First-principles data

| Compound | Symmetry | System | Functional | Result |
|---|---|---|---|---|
| cubic AgCa₂Si | Fm3̄m | - | WC | lowest zone-center optical phonon frequency (negative if imaginary) 84.94 cm^-1 |
| In5PSb4 | R3m | -1.5% biaxial strain in the (0001) plane | r²SCAN | lowest zone-center optical phonon frequency (negative if imaginary) 26.45 cm^-1 |
| Ba2Te2SeS | P1 | - | PET-OMat-S (machine-learned potential) | lowest zone-center optical phonon frequency (negative if imaginary) 28.34 cm^-1 |
| monoclinic Nb₂PbO₆ | C2/m | - | PET-MAD-S 1.6 (machine-learned potential) | lowest zone-center optical phonon frequency (negative if imaginary) 52.86 cm^-1; average κL at room temperature 2.188 W/mK; direction-averaged lattice contribution to the thermal conductivity at room temperature with every element isotopically pure 2.190 W/mK |
| trigonal Ag₂RbFrTe₂ | P3̄m1 | - | AM05 | lowest zone-center optical phonon frequency (negative if imaginary) 31.82 cm^-1 |
| rhombohedral FeNaS₃ | R3̄ | +2% biaxial strain parallel to (0001) | GGA-PBEsol | lowest zone-center optical phonon frequency (negative if imaginary) 61.71 cm^-1 |
| hcp Ag | P63/mmc | +4.5% shear strain between [0001] and [11-20] | HSE | lowest zone-center optical phonon frequency (negative if imaginary) 66.41 cm^-1 |
| tetragonal GaHg₂Ca₃ | P4/mmm | in the unit cell of Ca₃Ag₂Ga | MACE-MPA-0 (machine-learned potential) | lowest zone-center optical phonon frequency (negative if imaginary) 44.70 cm^-1 |